Simulation summary

Formula & Symmetry & Case & Functional & Remark & Result \\
\hline
TaVRuAl & F-43m & - & PBEsol+DMFT & - & maximum long-time d-shell magnetic moment in the paramagnetic phase 2.428 Bohr magnetons; max. instantaneous d moment 2.808 Bohr magnetons \\
HoScO₃ & Pnma & - & r2SCAN meta-GGA & 4f moments left out & magnetization M 0.00 Bohr magnetons per atom \\
Y₃Mg₃RhCuAu & P-6 & - & r2SCAN meta-GGA & - & Y 4d partial density of states at the Fermi level per eV per Y atom 1.35; Rh 4d partial density of states at the Fermi level per eV per Rh atom 0.34; Cu 3d partial density of states at the Fermi level per eV per Cu atom 0.095; Au 5d partial density of states at the Fermi level per eV per Au atom 0.069 \\
Sc₆Mg₂O & Fm-3m & - & r2SCAN meta-GGA & - & mean Bader effective charge QB of Sc 0.64 e; mean Bader effective charge QB of O -1.66 e \\
AgCdTeBr & R3m & - & r²SCAN+rVV10 & - & density-of-states mass of conduction electrons 0.15 mₑ; CB effective density of states at 300 K 1.5e+18 per cm³; ΔE to next CB 1.35 eV; mh 0.59 mₑ; density of states effective mass of holes 1.3 mₑ; 300 K effective density of valence-band states NV 3.8e+19 per cm³ \\
Sr2Mg3Ag & R-3m & - & r2SCAN meta-GGA & - & hyperbolic bandwidth 0.00 eV; average imaginary part of the interband relative permittivity (800–2500 nm) 32 \\
In₀.₁₄₂₉Ga₀.₁₄₂₉Zn₀.₁₄₂₉O₀.₅₇₁₄ glass & - & C_Ga, site-averaged & HSE06 hybrid DFT & this method failed its lab check; a learned potential made the glass; only 1 of 6 sites gave a value & (+/0) level relative to the valence band maximum 3.43 eV; (+/0) level's depth below the conduction band minimum -0.64 eV; (0/-) level relative to the valence band maximum 3.01 eV; (0/-) level's depth below the conduction band minimum -0.23 eV \\
SnHPO3 & P-1 & - & r2SCAN meta-GGA & - & shear modulus 5 GPa; modulus of elasticity 12 GPa \\